Computed values

r2SCAN run on half-Heusler YbPtSb finished: number of electrons in occupied 5d states per Yb atom = 2.1, number of electrons in occupied 4f states per Yb atom = 13.5, DOS-weighted average of E − E_F over occupied Yb 4f states = -1.04 eV, number of electrons in occupied 5d states per Pt atom = 9.1, DOS-weighted average of E − E_F over occupied Pt 5d states = -3.14 eV, number of electrons in occupied 5s states per Sb atom = 1.4
r2SCAN run on filled skutterudite SrFe4Sb12 finished: net spin moment = 0.00 μB per atom